r²SCAN run on HfPt2 (space group No. 63) finished: elastic shear modulus = 61.1 GPa, elastic modulus = 167 GPa, Poisson's ratio σ = 0.37, calculated density = 18.3 g/cc, bulk modulus = 213 GPa, universal anisotropic index = 1.0
r²SCAN with HSE06 band edges run on ScTiSbO6 (space group No. 163), fluorine-on-oxygen substitution (FO), in the growth that favours it most finished: energy of defect formation with the Fermi level at the gap centre = -0.13 eV
r²SCAN+SOC run on Bi2Ga2STe5 (space group No. 160) finished: D(E) averaged from about 0.2 eV below to about 0.2 eV above EF = 0.147 states/eV per atom
r²SCAN run on Cu4Ga5Al (space group No. 164) finished: formation enthalpy = -0.06 eV atom⁻¹